Calculated properties

crystal; space group; method; remark; result
tetragonal ZnAgZrC2; I-4m2; PET-OMAD-S (machine-learned potential); -; cell volume V (Z = 2) 183.1 Å³
trigonal Mo2W2SSe7; P3m1; GFN1-xTB (tight binding); doubtful: it relaxed to a cell whose proportions differ from the given one's by over 8%; "volume of the unit cell 228.5 Å³; number of formula units Z 1"
Au2CuIn2Sn; R3m; DFT-PBEsol; -; "conventional cell volume (hexagonal axes) 388.1 Å³; number of atoms in the cell 18; volume per atom 21.56 Å³"
YTeI; Pmmn; r²SCAN+rVV10; -; conventional cell volume (6 atoms) 228.4 Å³
InGa2Ge3; Cm; DFT-r2SCAN; -; unit-cell volume (Z = 24) 3288 Å³
orthorhombic MgLuRbSe3; Cmcm; r²SCAN+rVV10; -; "cell volume (Z = 4) 682.3 Å³; volume per atom 28.43 Å³"
CdZn5O6; P3m1; DFT-PBEsol; -; "conventional cell volume 149.3 Å³; number of formula units Z 1; volume per atom 12.44 Å³"
cubic Nb4Ba3O12; Im-3m; DFT-HSE06; -; unit cell volume (Z = 2) 524.4 Å³